Simulation summary

[r2SCAN+U+rVV10] Ag2PbCuBr6 (P1): unit cell volume (Z = 1) = 274.6 Å³, volume per atom = 27.46 Å³